Rh₂NiIn₄ in I4/mmm by hybrid DFT (HSE06) → volume of the conventional unit cell (Z = 2) 252.2 Å³, volume per atom 18.02 Å³
RbSrCrO₃ in Cmce by PBE+U → volume of the conventional unit cell (48 atoms) 839.5 Å³